## La6Co2Pd (space group P-31c)
HSE06 results
remark: doubtful: it includes the strain energy of another functional's geometry
energy difference ΔE with respect to the P-31m arrangement having 67% dissimilar-atom pairs: -0.787 meV/atom